Calculated properties

formula  symmetry  functional  result
Mg₃Rh₂Cu  P4/mmm, tetragonal  r2SCAN  occupation n_4d per Rh atom 8.9; occupied Rh 4d band center relative to the Fermi level -1.91 eV; occupation n_3d per Cu atom 9.8; occupied Cu 3d band center relative to the Fermi level -3.17 eV
BaCu₃In₃  Pmmn, orthorhombic  r2SCAN  occupation n_5p per In atom 2.5; occupied In 5p band center relative to the Fermi level -2.74 eV
Nd₂Sb  I4/mmm, tetragonal  r2SCAN+rVV10  occupation n_5d per Nd atom 2.3; occupied Nd 5d band center relative to the Fermi level -1.60 eV; occupation n_5s per Sb atom 1.5; occupied Sb 5s band center relative to the Fermi level -9.49 eV; occupation n_5p per Sb atom 3.7; occupied Sb 5p band center relative to the Fermi level -2.76 eV
BaSrMg₂Ge₂  P4mm, tetragonal  r2SCAN  occupation n_5p per Ba atom 6.0; occupied Ba 5p band center relative to the Fermi level -14.06 eV; occupation n_4s per Ge atom 1.7; occupied Ge 4s band center relative to the Fermi level -8.18 eV; occupation n_4p per Ge atom 4.4; occupied Ge 4p band center relative to the Fermi level -1.89 eV
ScHfZr₄  Immm, orthorhombic  r2SCAN  occupation n_3d per Sc atom 1.7; occupied Sc 3d band center relative to the Fermi level -1.23 eV; occupation n_5d per Hf atom 2.8; occupied Hf 5d band center relative to the Fermi level -1.43 eV; occupation n_4d per Zr atom 3.3; occupied Zr 4d band center relative to the Fermi level -1.28 eV
Tl₅PSe₄Cl₂  Amm2, orthorhombic  r2SCAN+rVV10  occupation n_6s per Tl atom 1.9; Tl 6s-band center vs. VBM (occupied states) -4.41 eV; occupation n_6p per Tl atom 0.9; occupation n_3p per P atom 3.0; occupation n_4p per Se atom 4.4; Se 4p-band center vs. VBM (occupied states) -2.25 eV
Y₈NTe₄Se₃  R3̄m, rhombohedral  r2SCAN+rVV10  occupation n_5p per Te atom 4.6; occupied Te 5p band center relative to the Fermi level -4.03 eV; occupation n_4p per Se atom 4.5; occupied Se 4p band center relative to the Fermi level -5.28 eV
La2ScRh4P3  P-4m2  r2SCAN  occupation n_5d per La atom 2.2; occupied La 5d band center relative to the Fermi level -2.97 eV; occupation n_4f per La atom 0.2; occupied La 4f band center relative to the Fermi level -2.16 eV; occupation n_3d per Sc atom 1.8; occupied Sc 3d band center relative to the Fermi level -2.72 eV
MgIrTlH₆  P312, trigonal  r2SCAN  occupation n_5d per Ir atom 8.1; Ir 5d-band center vs. VBM (occupied states) -1.66 eV; occupation n_6s per Tl atom 1.9; Tl 6s-band center vs. VBM (occupied states) -3.69 eV; occupation n_6p per Tl atom 0.8; Tl 6p-band center vs. VBM (occupied states) -2.94 eV
TmPt₂Sn  P6₃/mmc, hexagonal  r2SCAN  occupation n_5p per Sn atom 2.8; occupied Sn 5p band center relative to the Fermi level -3.75 eV
C₁₄H₁₆CuN₆S₂  Cmc2₁, orthorhombic  r2SCAN+rVV10  occupation n_3d per Cu atom 9.3; Cu 3d-band center vs. VBM (occupied states) -2.59 eV; occupation n_2p per C atom 2.7; C 2p-band center vs. VBM (occupied states) -5.38 eV; occupation n_2p per N atom 3.7; N 2p-band center vs. VBM (occupied states) -4.75 eV